Calculated properties

Task: estimate the r2SCAN meta-GGA result for iridium gallium sulfide (Ir3Ga2S2) (R-3m).
Answer: occupation n_5d per Ir atom 7.9, barycentre of the filled part of the Ir 5d band referenced to the Fermi energy -2.97 eV, occupation n_4s per Ga atom 1.3, barycentre of the filled part of the Ga 4s band referenced to the Fermi energy -6.67 eV, occupation n_4p per Ga atom 1.9 and barycentre of the filled part of the Ga 4p band referenced to the Fermi energy -4.09 eV

Task: estimate the r2SCAN meta-GGA result for intermetallic HfPdPt (P-3m1).
Answer: occupation n_5d per Hf atom 2.8, barycentre of the filled part of the Hf 5d band referenced to the Fermi energy -3.36 eV, occupation n_4d per Pd atom 9.3, barycentre of the filled part of the Pd 4d band referenced to the Fermi energy -3.11 eV, occupation n_5d per Pt atom 8.9 and barycentre of the filled part of the Pt 5d band referenced to the Fermi energy -4.01 eV

Q: What does r²SCAN+rVV10 give for TaNS (R-3m)?
A: The occupation n_5d per Ta atom is 2.7, the mean energy of the filled tantalum 5d states measured from the valence band edge is -4.22 eV, the occupation n_2p per N atom is 4.1, the mean energy of the filled nitrogen 2p states measured from the valence band edge is -4.42 eV, the occupation n_3p per S atom is 4.5 and the mean energy of the filled sulfur 3p states measured from the valence band edge is -2.37 eV.

Task: estimate the r2SCAN meta-GGA result for AcAsIrO (P4/nmm).
Answer: occupation n_6d per Ac atom 1.3, barycentre of the filled part of the Ac 6d band referenced to the Fermi energy -4.38 eV, occupation n_5f per Ac atom 0.4, barycentre of the filled part of the Ac 5f band referenced to the Fermi energy -3.82 eV, occupation n_5d per Ir atom 7.8 and barycentre of the filled part of the Ir 5d band referenced to the Fermi energy -3.75 eV

Task: estimate the r2SCAN meta-GGA result for Y3Sc3Ni (C2/m).
Answer: occupation n_4d per Y atom 2.2, barycentre of the filled part of the Y 4d band referenced to the Fermi energy -1.23 eV, occupation n_3d per Sc atom 1.7, barycentre of the filled part of the Sc 3d band referenced to the Fermi energy -1.03 eV, occupation n_3d per Ni atom 8.8 and barycentre of the filled part of the Ni 3d band referenced to the Fermi energy -2.32 eV

Task: estimate the r2SCAN meta-GGA result for LaSc2Ni9 (P63/mmc).
Answer: occupation n_5d per La atom 2.7, barycentre of the filled part of the La 5d band referenced to the Fermi energy -2.91 eV, occupation n_4f per La atom 0.3, barycentre of the filled part of the La 4f band referenced to the Fermi energy -1.89 eV, occupation n_3d per Sc atom 1.9 and barycentre of the filled part of the Sc 3d band referenced to the Fermi energy -2.39 eV

Task: estimate the r2SCAN meta-GGA result for Ge2O4Sn (P42/mbc).
Answer: occupation n_4p per Ge atom 1.2, mean energy of the filled germanium 4p states measured from the valence band edge -3.60 eV, occupation n_2p per O atom 5.0 and mean energy of the filled oxygen 2p states measured from the valence band edge -4.50 eV

Task: estimate the r²SCAN+rVV10 result for AgNiTe4 (P2/m).
Answer: occupation n_5p per Te atom 4.2 and barycentre of the filled part of the Te 5p band referenced to the Fermi energy -3.39 eV

Q: What does r2SCAN meta-GGA give for SrCaCu (Immm)?
A: The occupation n_3d per Cu atom is 9.9 and the barycentre of the filled part of the Cu 3d band referenced to the Fermi energy is -2.96 eV.

Q: What does r²SCAN+U give for cesium lanthanum plutonium oxide (Cs3La3PuO8) (R-3m)?
A: The occupation n_6d per Pu atom is 1.4, the mean energy of the filled plutonium 6d states measured from the valence band edge is -2.85 eV, the occupation n_5f per Pu atom is 4.8, the mean energy of the filled plutonium 5f states measured from the valence band edge is -1.23 eV, the occupation n_2p per O atom is 4.9 and the mean energy of the filled oxygen 2p states measured from the valence band edge is -2.14 eV.

Task: estimate the r2SCAN meta-GGA result for lithium niobium oxide (Li7NbO6) (R3).
Answer: occupation n_4d per Nb atom 2.6, mean energy of the filled niobium 4d states measured from the valence band edge -3.24 eV, occupation n_2p per O atom 5.2 and mean energy of the filled oxygen 2p states measured from the valence band edge -1.59 eV

Q: What does r2SCAN meta-GGA give for barium silver bismuth oxide (Ba4AgBi3O12) (Im-3m)?
A: The occupation n_4d per Ag atom is 9.5, the barycentre of the filled part of the Ag 4d band referenced to the Fermi energy is -2.76 eV, the occupation n_5p per Ba atom is 5.9, the barycentre of the filled part of the Ba 5p band referenced to the Fermi energy is -11.70 eV, the occupation n_6s per Bi atom is 1.0 and the barycentre of the filled part of the Bi 6s band referenced to the Fermi energy is -9.13 eV.

Q: What does r2SCAN meta-GGA give for intermetallic Mg4Pd2Ga5 (P2/m)?
A: The occupation n_4d per Pd atom is 9.5, the barycentre of the filled part of the Pd 4d band referenced to the Fermi energy is -3.44 eV, the occupation n_4s per Ga atom is 1.3, the barycentre of the filled part of the Ga 4s band referenced to the Fermi energy is -6.14 eV, the occupation n_4p per Ga atom is 2.5 and the barycentre of the filled part of the Ga 4p band referenced to the Fermi energy is -3.38 eV.

Q: What does r²SCAN+rVV10 give for BrF8Sb (Pcca)?
A: The occupation n_2p per F atom is 5.5 and the mean energy of the filled fluorine 2p states measured from the valence band edge is -3.03 eV.

Q: What does r2SCAN meta-GGA give for CaCu2GeSi (I4mm)?
A: The occupation n_3p per Si atom is 3.5 and the barycentre of the filled part of the Si 3p band referenced to the Fermi energy is -3.17 eV.

Task: estimate the r²SCAN+U result for Mn3O2F4 (C2).
Answer: occupation n_3d per Mn atom 4.9, mean energy of the filled manganese 3d states measured from the valence band edge -3.81 eV, occupation n_2p per O atom 5.1, mean energy of the filled oxygen 2p states measured from the valence band edge -3.73 eV, occupation n_2p per F atom 5.7 and mean energy of the filled fluorine 2p states measured from the valence band edge -5.60 eV

Task: estimate the r2SCAN meta-GGA result for intermetallic Ba2MgPt4Sn3 (P-4m2).
Answer: occupation n_5p per Ba atom 6.0, barycentre of the filled part of the Ba 5p band referenced to the Fermi energy -13.46 eV, occupation n_5d per Pt atom 9.2, barycentre of the filled part of the Pt 5d band referenced to the Fermi energy -3.16 eV, occupation n_5s per Sn atom 1.6 and barycentre of the filled part of the Sn 5s band referenced to the Fermi energy -7.61 eV

Task: estimate the r2SCAN meta-GGA result for lanthanum scandium cobalt boride (LaScCo4B4) (P4/mmm).
Answer: occupation n_3d per Co atom 7.8, barycentre of the filled part of the Co 3d band referenced to the Fermi energy -2.26 eV, occupation n_2p per B atom 2.6 and barycentre of the filled part of the B 2p band referenced to the Fermi energy -3.51 eV

Task: estimate the r2SCAN meta-GGA result for intermetallic Rh2Pt3Cu3 (Immm).
Answer: occupation n_4d per Rh atom 8.2, barycentre of the filled part of the Rh 4d band referenced to the Fermi energy -2.81 eV, occupation n_5d per Pt atom 9.0, barycentre of the filled part of the Pt 5d band referenced to the Fermi energy -3.33 eV, occupation n_3d per Cu atom 9.7 and barycentre of the filled part of the Cu 3d band referenced to the Fermi energy -2.49 eV

Q: What does r2SCAN meta-GGA give for F2Mg2O3Se (Pnma)?
A: The occupation n_4p per Se atom is 2.1, the mean energy of the filled selenium 4p states measured from the valence band edge is -4.41 eV, the occupation n_2p per O atom is 5.1, the mean energy of the filled oxygen 2p states measured from the valence band edge is -2.32 eV, the occupation n_2p per F atom is 5.8 and the mean energy of the filled fluorine 2p states measured from the valence band edge is -3.49 eV.

Task: estimate the r²SCAN+rVV10 result for Cu2I2SZn (Cmc21).
Answer: occupation n_5p per I atom 5.5 and mean energy of the filled iodine 5p states measured from the valence band edge -3.90 eV

Q: What does r2SCAN meta-GGA give for intermetallic LaCoGa2 (Cmmm)?
A: The occupation n_5d per La atom is 2.1, the barycentre of the filled part of the La 5d band referenced to the Fermi energy is -2.11 eV, the occupation n_4f per La atom is 0.2, the barycentre of the filled part of the La 4f band referenced to the Fermi energy is -1.29 eV, the occupation n_3d per Co atom is 7.8 and the barycentre of the filled part of the Co 3d band referenced to the Fermi energy is -1.86 eV.

Task: estimate the r2SCAN meta-GGA result for Sr2InSbO6 (Fm-3m).
Answer: occupation n_5s per In atom 0.4, mean energy of the filled indium 5s states measured from the valence band edge -5.84 eV, occupation n_5p per In atom 0.7, mean energy of the filled indium 5p states measured from the valence band edge -3.56 eV, occupation n_5s per Sb atom 0.6 and mean energy of the filled antimony 5s states measured from the valence band edge -7.76 eV

Q: What does r2SCAN meta-GGA give for Ta4GeC2As (P-6m2)?
A: The occupation n_5d per Ta atom is 3.9, the barycentre of the filled part of the Ta 5d band referenced to the Fermi energy is -3.97 eV, the occupation n_4s per Ge atom is 1.3, the barycentre of the filled part of the Ge 4s band referenced to the Fermi energy is -9.27 eV, the occupation n_4p per Ge atom is 2.9 and the barycentre of the filled part of the Ge 4p band referenced to the Fermi energy is -3.38 eV.

Q: What does r²SCAN+rVV10 give for C4H8CaO10P2 (P2/c)?
A: The occupation n_2p per O atom is 4.9 and the mean energy of the filled oxygen 2p states measured from the valence band edge is -2.86 eV.

Task: estimate the r²SCAN+U result for cesium cobalt uranium oxide (Cs2CoU3O12) (R-3m).
Answer: occupation n_5p per Cs atom 5.9, mean energy of the filled cesium 5p states measured from the valence band edge -6.59 eV, occupation n_3d per Co atom 6.8, mean energy of the filled cobalt 3d states measured from the valence band edge -3.79 eV, occupation n_6d per U atom 1.7 and mean energy of the filled uranium 6d states measured from the valence band edge -3.27 eV

Task: estimate the r2SCAN meta-GGA result for 2H-LiTaS2 (P63/mmc).
Answer: occupation n_5d per Ta atom 4.0, occupation n_3p per S atom 4.7 and mean energy of the filled sulfur 3p states measured from the valence band edge -5.00 eV

Q: What does r²SCAN+U give for CrO8P2Y (P-3m1)?
A: The occupation n_4d per Y atom is 1.0, the mean energy of the filled yttrium 4d states measured from the valence band edge is -3.47 eV, the occupation n_3d per Cr atom is 4.0, the mean energy of the filled chromium 3d states measured from the valence band edge is -2.31 eV, the occupation n_3p per P atom is 1.0 and the mean energy of the filled phosphorus 3p states measured from the valence band edge is -5.55 eV.

Task: estimate the r2SCAN meta-GGA result for Ag2HgGeS4 (I-42m).
Answer: occupation n_4d per Ag atom 9.8, mean energy of the filled silver 4d states measured from the valence band edge -3.08 eV, occupation n_5d per Hg atom 10, mean energy of the filled mercury 5d states measured from the valence band edge -6.76 eV, occupation n_4s per Ge atom 1.2 and mean energy of the filled germanium 4s states measured from the valence band edge -10.62 eV

Task: estimate the r2SCAN meta-GGA result for intermetallic VRhPt2 (P4/mmm).
Answer: occupation n_3d per V atom 3.7, barycentre of the filled part of the V 3d band referenced to the Fermi energy -2.34 eV, occupation n_4d per Rh atom 8.3, barycentre of the filled part of the Rh 4d band referenced to the Fermi energy -3.02 eV, occupation n_5d per Pt atom 8.9 and barycentre of the filled part of the Pt 5d band referenced to the Fermi energy -4.10 eV

Task: estimate the r2SCAN meta-GGA result for intermetallic MnCu7Zn4 (P-1).
Answer: occupation n_3d per Mn atom 5.6, barycentre of the filled part of the Mn 3d band referenced to the Fermi energy -3.28 eV, occupation n_3d per Cu atom 9.8, barycentre of the filled part of the Cu 3d band referenced to the Fermi energy -3.32 eV, occupation n_3d per Zn atom 10 and barycentre of the filled part of the Zn 3d band referenced to the Fermi energy -7.79 eV

Task: estimate the r2SCAN meta-GGA result for YScCu2Si2 (P-3m1).
Answer: occupation n_3p per Si atom 3.5 and barycentre of the filled part of the Si 3p band referenced to the Fermi energy -2.92 eV